First-principles data

[r²SCAN] Ca6Pd3Ag in P21/m: Ca 3d PDOS at E_F (states/eV/Ca atom) = 0.43, Pd 4d PDOS at E_F (states/eV/Pd atom) = 0.086, Ag 4d PDOS at E_F (states/eV/Ag atom) = 0.030
[r2SCAN+rVV10] YInTe2 in C2/m: E_above_hull = 50 meV atom⁻¹, atomisation energy per atom = 4.11 eV atom⁻¹, mass per unit volume = 5.53 g/cm³, spin-orbit-corrected formation energy per atom = -1.103 eV atom⁻¹
[r²SCAN] AgCd2AlTe4 in I-42m, +3% biaxial strain in the (001) plane (remark: without LO-TO splitting): maximum zone-center phonon frequency (no LO-TO splitting) = 297 1/cm
[r2SCAN+rVV10 with HSE06 band edges] I4̄2m Cu₂ZnSiTe₄(001)/F4̄3m AlSb(100) stack, lattice match 2: valence-band offset (Cu₂ZnSiTe₄ minus AlSb) = -0.632 eV, conduction-band offset (Cu₂ZnSiTe₄ minus AlSb) = -1.31 eV
[r2SCAN+rVV10] triclinic C₁₂H₁₄Fe₂N₄O₄S₂ in No. 2: formation energy = -0.20 eV atom⁻¹
[r²SCAN] orthorhombic V₄GaC₂ (vanadium gallium carbide) in No. 63 (remark: metallic, and in good metals electrons carry most of the heat): Pugh's ratio B/G = 1.84, longitudinal acoustic velocity = 7.72 km/s, shear wave velocity = 4.33 km/s, average acoustic velocity = 4.82 km/s, θ_Debye = 642 K, κ_min = 1.8 W/mK
[r2SCAN+rVV10] AuIrTe2 in R-3m: number of electrons in occupied 5d states per Au atom = 9.7, occupied Au 5d band centre relative to the VBM = -3.69 eV, number of electrons in occupied 5d states per Ir atom = 8.0, occupied Ir 5d band centre relative to the VBM = -3.04 eV, number of electrons in occupied 5s states per Te atom = 1.8, occupied Te 5s band centre relative to the VBM = -12.26 eV
[GW (G₀W₀@r2SCAN)] monoclinic LuYO₂(O₂) in No. 8, start: r²SCAN: calculated VBM–CBM gap = 6.36 eV
[r2SCAN+rVV10] orthorhombic CsKPdBr₄ (cesium potassium palladium bromide) in No. 47: single-crystal elastic constant C44 = 5.3 GPa, single-crystal elastic constant C55 = 8.6 GPa, single-crystal elastic constant C66 = 7.2 GPa
[LDA] orthorhombic HgSnSe (mercury tin selenide) in No. 67, +2% (001) biaxial strain: electronic DOS in a window of about ±0.2 eV centered on the Fermi energy = 0.125 states/eV per atom, average of the two in-plane principal stresses (tension taken as positive) = 2.481 GPa
[r2SCAN+rVV10] rhombohedral CdZnSe₂ (cadmium zinc selenide) in No. 160: number of electrons in occupied 4d states per Cd atom = 10, occupied Cd 4d band centre relative to the VBM = -7.98 eV, number of electrons in occupied 3d states per Zn atom = 10, occupied Zn 3d band centre relative to the VBM = -6.49 eV, number of electrons in occupied 4p states per Se atom = 5.2, occupied Se 4p band centre relative to the VBM = -2.35 eV
[r2SCAN+rVV10] Rh(001) bonded to GeO₂(100) (rutile type) (remark: this method failed a lab check: a work of adhesion's change between two substrates): W_sep = 1.33 J/m^2, work of adhesion W_ad (at most 2γ_metal) = 1.33 J/m^2, Young–Dupré contact angle = 125 °
[r2SCAN+rVV10] Fm-3m Cu(100) on I23 Bi12GeO20(100), fit 2: shortest interatomic distance across the interface = 1.93 Å, interface dipole potential step ΔV = 0.502 eV
[HSE06] tetragonal BaAg₂GeTe₄ in No. 121: average volume per atom = 33.0 Å^3/atom
[r2SCAN + SOC] rhombohedral LaAg₃Se₃ (lanthanum silver selenide) in No. 148, hole carriers: Seebeck coefficient at room temperature and a carrier concentration of 1e+18 cm⁻³ = 427 uV/K, Seebeck coefficient at room temperature and a carrier concentration of 1e+19 cm⁻³ = 242 uV/K, Seebeck coefficient at room temperature and a carrier concentration of 1e+20 cm⁻³ = 124 uV/K, Seebeck coefficient at room temperature and a carrier concentration of 1e+21 cm⁻³ = 69 uV/K
[r²SCAN] orthorhombic Y₃Rh₃Ga₈ intermetallic in No. 71: superconducting gap Δ = 0.28 meV, superconducting gap spread = 37 %, London magnetic penetration depth = 79 nm, superconducting coherence length = 170 nm, renormalized Sommerfeld coefficient γ_0(1 + λ_ep) = 28 mJ/(K² mol of formula units), Fermi-level density of states g(E_F) summed over spin = 0.54 per eV per atom